Calculated properties

| Compound | Space group | Method | Unit cell volume (18 atoms) [Å³] | Volume per atom [Å³] |
|---|---|---|---|---|
| Ba2 Bi2 S5 | C2/m | DFT-PBEsol | 528.5 | 29.36 |